1. monoclinic Pd₂TeSe₂ (#11): r2SCAN energy above the ground-state hull 119 meV atom⁻¹, crystal binding energy relative to isolated atoms 3.34 eV/atom, density of states at the Fermi level 0.46 per eV per atom, band-structure Sommerfeld coefficient γ_band 5.45 mJ/(mol K²), mass density 7.34 g/cm^3, formation energy with SOC -0.228 eV/atom
2. rhombohedral ZnAu₆Sr₂Si (#166): r2SCAN energy above the ground-state hull 84 meV atom⁻¹, crystal binding energy relative to isolated atoms 3.55 eV/atom, density of states at the Fermi level 0.35 per eV per atom, band-structure Sommerfeld coefficient γ_band 8.3 mJ/(mol K²), mass density 10.61 g/cm^3, formation energy with SOC -0.527 eV/atom
3. orthorhombic NiFe₃ (#71): r2SCAN energy above the ground-state hull 30 meV atom⁻¹, crystal binding energy relative to isolated atoms 4.70 eV/atom, density of states at the Fermi level 0.79 per eV per atom, band-structure Sommerfeld coefficient γ_band 7.48 mJ/(mol K²), mass density 8.11 g/cm^3
4. Sr3Cu3Si (C2/m): r2SCAN energy above the ground-state hull 72 meV atom⁻¹, crystal binding energy relative to isolated atoms 3.27 eV/atom, density of states at the Fermi level 0.46 per eV per atom, band-structure Sommerfeld coefficient γ_band 7.63 mJ/(mol K²), mass density 4.47 g/cm^3
5. orthorhombic Sc₂Se (#63): r2SCAN energy above the ground-state hull 59 meV atom⁻¹, crystal binding energy relative to isolated atoms 4.69 eV/atom, density of states at the Fermi level 0.74 per eV per atom, band-structure Sommerfeld coefficient γ_band 5.22 mJ/(mol K²), mass density 4.15 g/cm^3
6. monoclinic Au₄Pd₂Ca₃ (#12): r2SCAN energy above the ground-state hull 76 meV atom⁻¹, crystal binding energy relative to isolated atoms 3.81 eV/atom, density of states at the Fermi level 0.39 per eV per atom, band-structure Sommerfeld coefficient γ_band 8.28 mJ/(mol K²), mass density 9.36 g/cm^3, formation energy with SOC -0.685 eV/atom
7. cubic Co₄MnMo (#216): r2SCAN energy above the ground-state hull 130 meV atom⁻¹, crystal binding energy relative to isolated atoms 4.57 eV/atom, density of states at the Fermi level 0.92 per eV per atom, band-structure Sommerfeld coefficient γ_band 13.02 mJ/(mol K²), mass density 8.88 g/cm^3
8. Sc2Zr2BiAs (I4mm): r2SCAN energy above the ground-state hull 87 meV atom⁻¹, crystal binding energy relative to isolated atoms 4.88 eV/atom, density of states at the Fermi level 1.00 per eV per atom, band-structure Sommerfeld coefficient γ_band 14.16 mJ/(mol K²), mass density 6.98 g/cm^3, formation energy with SOC -0.770 eV/atom
9. tetragonal Al₅ZrSc₄ (#123): r2SCAN energy above the ground-state hull 46 meV atom⁻¹, crystal binding energy relative to isolated atoms 4.42 eV/atom, density of states at the Fermi level 0.49 per eV per atom, band-structure Sommerfeld coefficient γ_band 11.6 mJ/(mol K²), mass density 3.52 g/cm^3
10. tetragonal AuIrMg₅ (#123): r2SCAN energy above the ground-state hull 51 meV atom⁻¹, crystal binding energy relative to isolated atoms 3.10 eV/atom, density of states at the Fermi level 0.35 per eV per atom, band-structure Sommerfeld coefficient γ_band 5.81 mJ/(mol K²), mass density 6.34 g/cm^3, formation energy with SOC -0.364 eV/atom
11. tetragonal InNb₄Ta₃ (#123): r2SCAN energy above the ground-state hull 66 meV atom⁻¹, crystal binding energy relative to isolated atoms 6.49 eV/atom, density of states at the Fermi level 1.01 per eV per atom, band-structure Sommerfeld coefficient γ_band 19.12 mJ/(mol K²), mass density 11.6 g/cm^3, formation energy with SOC 0.010 eV/atom
12. monoclinic Pt₈Pd₂Cr (#12): r2SCAN energy above the ground-state hull 9 meV atom⁻¹, crystal binding energy relative to isolated atoms 5.34 eV/atom, density of states at the Fermi level 1.32 per eV per atom, band-structure Sommerfeld coefficient γ_band 34.1 mJ/(mol K²), mass density 18.33 g/cm^3, formation energy with SOC -0.142 eV/atom
13. NaPdH2 (P4/mmm): r2SCAN energy above the ground-state hull 0.0 meV atom⁻¹, crystal binding energy relative to isolated atoms 2.77 eV/atom, density of states at the Fermi level 0.13 per eV per atom, band-structure Sommerfeld coefficient γ_band 1.20 mJ/(mol K²), mass density 5.06 g/cm^3
14. orthorhombic Rh₃Si₄ (#62): r2SCAN energy above the ground-state hull 0.0 meV atom⁻¹, crystal binding energy relative to isolated atoms 5.74 eV/atom, density of states at the Fermi level 0.12 per eV per atom, band-structure Sommerfeld coefficient γ_band 2.03 mJ/(mol K²), mass density 7.04 g/cm^3; vs observed: density = 7.1 g/cm³ (Rh3Si4 type)
15. orthorhombic AlNi₂Ge₃ (#20): r2SCAN energy above the ground-state hull 53 meV atom⁻¹, crystal binding energy relative to isolated atoms 4.35 eV/atom, density of states at the Fermi level 0.22 per eV per atom, band-structure Sommerfeld coefficient γ_band 3.18 mJ/(mol K²), mass density 7.00 g/cm^3
16. tetragonal Au₄Ta₃ (#139): r2SCAN energy above the ground-state hull 65 meV atom⁻¹, crystal binding energy relative to isolated atoms 5.43 eV/atom, density of states at the Fermi level 0.70 per eV per atom, band-structure Sommerfeld coefficient γ_band 11.48 mJ/(mol K²), mass density 18.11 g/cm^3, formation energy with SOC -0.095 eV/atom